Calculated properties

When ZrRuGa (P-62m) is calculated with DFT (r2SCAN), the formation energy from the elements is -0.65 eV atom⁻¹. When ordered Mg0.5Zn0.5O (Pmmn) is calculated with DFT (LDA) (remark: doubtful: it includes the strain energy of another functional's geometry), the formation energy from the elements is -2.33 eV atom⁻¹. When Sc5Rh4Ir (P4/mmm) is calculated with DFT (r2SCAN), the formation energy from the elements is -1.08 eV atom⁻¹. When ordered PdIn0.5Ga0.5 (P4/mmm) is calculated with vdW-DF-cx (remark: doubtful: it includes the strain energy of another functional's geometry), the formation energy from the elements is -0.55 eV atom⁻¹.